{"formula": "molybdenite (MoS2)", "sg": "P6_3/mmc, no. 194", "case": "Nb atom occupying a Mo lattice site", "xc": "HSE06", "remark": "shallow levels aren't counted", "only stable charge [e]": -1}
{"formula": "tetragonal rutile SnO2", "case": "Ta atom occupying a Sn lattice site", "xc": "HSE06", "remark": "shallow levels aren't counted", "only stable charge [e]": 1}
{"formula": "α-Ge", "case": "Sn at a substitutional site next to Sn at a substitutional site", "xc": "HSE06", "remark": "shallow levels aren't counted", "only stable charge [e]": 0}